Calculated properties

According to r²SCAN+U, Rb2Li3Mn3O8 (F222) has a unit cell volume (Z = 4) of 1221 Å³. According to r2SCAN meta-GGA, trigonal zirconium titanium carbide (ZrTi$_{2}$C) (P$\bar{3}$m1) has a cell volume V of 1126 Å³ and a number of atoms in the cell of 72. According to r2SCAN meta-GGA, monoclinic rubidium sodium vanadium oxide (Rb$_{2}$NaVO$_{4}$) (P2$_{1}$/m) has a unit cell volume (16 atoms) of 281.4 Å³. According to DFT (PBEsol), tetragonal rubidium potassium technetium oxide (Rb$_{2}$KTcO$_{4}$) (I$\bar{4}$) has a unit cell volume of 317.8 Å³, a number of atoms in the cell of 16 and a volume per atom of 19.87 Å³. According to DFT (PBEsol), Mg₄La₂NdAg₄ (No. 71) has a cell volume V (Z = 2) of 529.2 Å³. At the DFT (PBEsol) level, rhombohedral calcium zinc telluride (Ca$_{4}$ZnTe$_{5}$) (R$\bar{3}$m) shows a volume of the unit cell (hexagonal axes, 30 atoms) of 885.6 Å³. According to DFT (PBE), Pd4Si3Ge (R3) has a unit cell volume (hexagonal axes) of 359.3 Å³ and a number of atoms in the cell of 24. At the HSE06 hybrid DFT level, vacancy-ordered double perovskite Br$_{6}$Cs$_{2}$Ti shows a unit-cell volume (36 atoms) of 1318 Å³. At the Tersoff (force field) level, orthorhombic tridymite (SiO2) (C2221) shows a unit cell volume of 377.0 Å³ and a number of formula units Z of 8. At the r²SCAN+rVV10 level, Ir2VTe2 (Pbam) shows a cell volume V of 401.4 Å³, a number of atoms in the cell of 20 and a volume per atom of 20.07 Å³. At the PET-OMAD-S (machine-learned potential) level, orthorhombic B$_{5}$N$_{4}$P (Imm2) shows a unit cell volume of 137.5 Å³, a number of formula units Z of 2 and a volume per atom of 6.873 Å³. According to PET-OMat (a learned potential that was trained on PBE), at its own relaxed structure and not DFT's, AlB2-type B$_{2}$Mg (P6/mmm) has a cell volume of 28.86 Å³, a number of atoms in the cell of 3 and a volume per atom of 9.620 Å³. According to r2SCAN meta-GGA, rhombohedral NP$_{3}$S$_{3}$Sc$_{8}$ (R$\bar{3}$m) has a unit-cell volume (hexagonal axes, 45 atoms) of 829.8 Å³ and a volume per atom of 18.44 Å³. At the r2SCAN meta-GGA level, orthorhombic FeCo$_{3}$Ni$_{4}$ intermetallic (Immm) shows a volume of the conventional unit cell (16 atoms) of 172.4 Å³. According to SevenNet-l3i5 (machine-learned potential), hexagonal CN$_{2}$Pb (P6$_{3}$/mmc) has a cell volume V (8 atoms) of 142.5 Å³. According to DFT (PBEsol), tetragonal NiAg$_{2}$Al$_{4}$ intermetallic (I4mm) has a volume of the unit cell of 209.5 Å³, a number of formula units Z of 2 and a volume per atom of 14.97 Å³. According to SCAN, trigonal C$_{6}$Cr$_{3}$SbSnTe$_{2}$ (P3m1) has a volume of the unit cell of 238.3 Å³, a number of atoms in the cell of 13 and a volume per atom of 18.33 Å³. At the r2SCAN meta-GGA level, orthorhombic Nb$_{12}$RhSn$_{3}$ intermetallic (Pmmm) shows a conventional cell volume of 291.5 Å³ and a number of atoms in the cell of 16. At the r2SCAN meta-GGA level, ferroelectric LiNbO$_{3}$ shows a unit cell volume (hexagonal axes) of 317.4 Å³ and a number of atoms in the cell of 30. According to r2SCAN meta-GGA, YSc(BO3)2 (R-3) has a cell volume V (hexagonal axes) of 327.3 Å³ and a number of atoms in the cell of 30. According to SevenNet-l3i5 (machine-learned potential), rhombohedral scandium magnesium oxide (Sc$_{2}$MgO$_{4}$) (R3m) has a cell volume (hexagonal axes) of 262.4 Å³ and a number of formula units Z of 3. At the r²SCAN+rVV10 level, LiTl₂IrCl₆ (No. 164) shows a unit-cell volume (10 atoms) of 238.2 Å³. According to r2SCAN meta-GGA, α-Li$_{7}$N$_{4}$V has a volume of the unit cell of 217.9 Å³ and a number of formula units Z of 2. At the DFT (PBE) level, rhombohedral AlGaInO$_{6}$Sc (R3) shows a unit-cell volume (hexagonal axes) of 324.0 Å³ and a number of formula units Z of 3. At the r2SCAN meta-GGA level, tetragonal Tb$_{2}$Pd$_{7}$Au$_{7}$ intermetallic (P$\bar{4}$2m) shows a unit cell volume (16 atoms) of 275.0 Å³. According to r2SCAN meta-GGA, Ag5Cd8 (I-43m) has a volume of the conventional unit cell (52 atoms) of 1005 Å³ and a volume per atom of 19.32 Å³. At the r2SCAN meta-GGA level, triclinic Ag$_{2}$Au$_{7}$Zn$_{2}$ intermetallic (P$\bar{1}$) shows a unit cell volume (11 atoms) of 190.7 Å³. At the DFT (PBE) level, orthorhombic manganese gold phosphide (Mn$_{2}$Au$_{2}$P) (Cccm) shows a cell volume (Z = 4) of 331.4 Å³ and a volume per atom of 16.57 Å³. According to r2SCAN meta-GGA, gamma-FeLiO$_{2}$ (I4$_{1}$/amd) has a unit cell volume of 141.9 Å³, a number of atoms in the cell of 16 and a volume per atom of 8.870 Å³. At the r²SCAN+rVV10 level, C6H14N4 (P21/c) shows a cell volume of 359.0 Å³, a number of atoms in the cell of 48 and a volume per atom of 7.480 Å³. At the HISS level, Cu3Au-type GeMn$_{3}$ (remark: doubtful) shows a unit-cell volume (Z = 1) of 70.19 Å³. At the r2SCAN meta-GGA level, hexagonal ThIrAl intermetallic (P$\bar{6}$2m) shows a conventional cell volume (Z = 3) of 185.8 Å³.